Sr3Ga3Ge2NbO14 (P321, trigonal) was studied in r2SCAN, where its upper limit of the phonon spectrum equals 833 cm^-1, its frequency of the highest longitudinal optical (LO) mode at the Γ point equals 833 cm^-1, its mean phonon frequency equals 360 cm^-1, its TD derived from the average phonon frequency equals 690 K, its largest gap in the phonon spectrum equals 40 cm^-1 and its zero-point energy (ZPE) equals 66.9 meV atom⁻¹.